O₅SnTi₂ in No. 12 by r2SCAN+rVV10 => volume of the unit cell (Z = 4) 418.2 Å³
NiSnTh in No. 186 by r2SCAN => cell volume V (18 atoms) 420.1 Å³
Co₂O₆V in No. 136 by r2SCAN => cell volume V 160.4 Å³, number of atoms in the cell 18, volume per atom 8.910 Å³
Cd₂PoTe in No. 122 by r2SCAN+rVV10 => cell volume V 577.6 Å³, number of atoms in the cell 16